formula  space group  functional  result  measured
Ag1 Cl4 Cs2 Cu1  Fddd  r2SCAN+rVV10  energy above the ground-state hull 47 meV atom⁻¹; crystal binding energy relative to isolated atoms 3.23 eV atom⁻¹; density 4.03 g/cm³  -
Br4 I2 K2 Ta1  P-1  r2SCAN+rVV10  energy above the ground-state hull 24 meV atom⁻¹; crystal binding energy relative to isolated atoms 3.43 eV atom⁻¹; density 4.51 g/cm³; formation energy per atom including spin-orbit coupling -1.312 eV atom⁻¹  -
Cs2 H6 Li1 Ru1  P-3m1  DFT (r2SCAN)  energy above the ground-state hull 52 meV atom⁻¹; crystal binding energy relative to isolated atoms 2.63 eV atom⁻¹; density 3.66 g/cm³  -
F8 Mn1 Pd2  C2/c  r2SCAN+U  energy above the ground-state hull 113 meV atom⁻¹; density 4.57 g/cm³  -
Ce1 S8 Tl4 Y3  R-3m  r2SCAN+rVV10  energy above the ground-state hull 5 meV atom⁻¹; crystal binding energy relative to isolated atoms 4.93 eV atom⁻¹; density 5.83 g/cm³; formation energy per atom including spin-orbit coupling -1.677 eV atom⁻¹  -
Al1 Cu1 Ga1 O4  P4$_1$22  DFT (r2SCAN)  energy above the ground-state hull 30 meV atom⁻¹; crystal binding energy relative to isolated atoms 5.22 eV atom⁻¹; density 5.45 g/cm³  -
Be2 Cs1 F8 Zn1  R-3  DFT (r2SCAN)  energy above the ground-state hull 60 meV atom⁻¹; crystal binding energy relative to isolated atoms 4.30 eV atom⁻¹; density 3.55 g/cm³  -
Ag1 Br6 Cs2 Pu1  P-3m1  r2SCAN+rVV10  energy above the ground-state hull 0.0 meV atom⁻¹; crystal binding energy relative to isolated atoms 3.46 eV atom⁻¹; density 5.21 g/cm³  -
H13 Li1 Mg4 Os2  P6$_3$/mmc  DFT (r2SCAN)  energy above the ground-state hull 0.0 meV atom⁻¹; crystal binding energy relative to isolated atoms 3.16 eV atom⁻¹; density 4.71 g/cm³; formation energy per atom including spin-orbit coupling -0.405 eV atom⁻¹  -
Cl6 Fr2 Li1 Lu1  Fm-3m  r2SCAN+rVV10  energy above the ground-state hull 0.0 meV atom⁻¹; density 4.97 g/cm³; formation energy per atom including spin-orbit coupling -2.484 eV atom⁻¹  -
C$_8$H$_{12}$N$_2$O$_3$  P2$_1$  r2SCAN+rVV10  energy above the ground-state hull 151 meV atom⁻¹; crystal binding energy relative to isolated atoms 4.67 eV atom⁻¹; density 1.52 g/cm³  -
12R-PbI$_2$  -  r2SCAN+rVV10  energy above the ground-state hull 0.0 meV atom⁻¹; crystal binding energy relative to isolated atoms 2.73 eV atom⁻¹; density 6.01 g/cm³; formation energy per atom including spin-orbit coupling -0.644 eV atom⁻¹  PbI2 (CdI2 type, P-3m1): formation enthalpy -41.92 kcal/mol (298 K); PbI2 (P-3m1): cohesive energy 2.02 eV per atom (heats of formation); PbI2 (hexagonal, layered, P-3m1): density 6.2 g/cm³
O12 Sc4 Zr3  P1  DFT (r2SCAN)  energy above the ground-state hull 20 meV atom⁻¹; crystal binding energy relative to isolated atoms 7.32 eV atom⁻¹; density 4.81 g/cm³  -
Br6 Ce1 Sn1  C2/m  r2SCAN+rVV10  energy above the ground-state hull 99 meV atom⁻¹; crystal binding energy relative to isolated atoms 3.47 eV atom⁻¹; density 4.40 g/cm³; formation energy per atom including spin-orbit coupling -1.380 eV atom⁻¹  -
Hf2WO4(PO4)2  Pbcn  DFT (r2SCAN)  energy above the ground-state hull 0.0 meV atom⁻¹; crystal binding energy relative to isolated atoms 6.55 eV atom⁻¹; density 4.99 g/cm³; formation energy per atom including spin-orbit coupling -2.926 eV atom⁻¹  -
Ba1 Be1 O7 P2  P-1  DFT (r2SCAN)  energy above the ground-state hull 1 meV atom⁻¹; crystal binding energy relative to isolated atoms 5.80 eV atom⁻¹; density 3.88 g/cm³  -